DFT results

crystal & symmetry & functional & result \\
\hline
Cd3Zn3S2Se4 & P3m1 & B3LYP & unit cell volume 312.3 Å³; number of atoms in the cell 12; volume per atom 26.02 Å³ \\
2H-WSe2 & P63/mmc & optB88-vdW & unit cell volume (Z = 2) 127.9 Å³; volume per atom 21.31 Å³ \\
GaGeP & P3m1, trigonal & r2SCAN & unit cell volume 380.5 Å³; number of formula units Z 6 \\
LaInSe2 & R3m & PET-OMat-S (machine-learned potential) & unit cell volume (hexagonal axes) 390.9 Å³; number of formula units Z 3 \\
Cs₂GaTiBr₆ & Immm, orthorhombic & r2SCAN+U+rVV10 & unit cell volume (20 atoms) 674.8 Å³ \\
W3Te & Pm-3n & PET-OMAD-S (machine-learned potential) & unit cell volume (8 atoms) 133.6 Å³ \\
nickel arsenic sulfide (NiAsS) & Pmn2₁, orthorhombic & BEEF-vdW & unit cell volume 98.09 Å³; number of formula units Z 2; volume per atom 16.35 Å³ \\
La₂NbSiN₅ & Ima2, orthorhombic & r2SCAN & unit cell volume (36 atoms) 484.2 Å³ \\
YScCSe & R3m, rhombohedral & r2SCAN+rVV10 & unit cell volume (hexagonal axes) 217.2 Å³; number of formula units Z 3 \\
ZnInAlO4 & R3m & PBEsol & unit cell volume (hexagonal axes) 234.9 Å³; number of formula units Z 3 \\
Cu₁₀Hg₄AlGa & Cmmm, orthorhombic & r2SCAN & unit cell volume 453.2 Å³; number of formula units Z 2 \\
NbWCO & Pmma & r2SCAN & unit cell volume (Z = 2) 88.73 Å³ \\
1T-nickel ditelluride & P-3m1, trigonal & rev-vdW-DF2 & unit cell volume 67.82 Å³; number of atoms in the cell 3; volume per atom 22.61 Å³ \\
Al3GaP2Sb2 & C2 & PET-OMAD-S+D3(BJ) (machine-learned potential) & unit cell volume (16 atoms) 375.5 Å³ \\
cesium silver bismuth bromide double perovskite & - & r2SCAN+rVV10 & unit cell volume (40 atoms) 1418 Å³ \\
AcOBr & P4/nmm & PBEsol & unit cell volume (6 atoms) 135.0 Å³ \\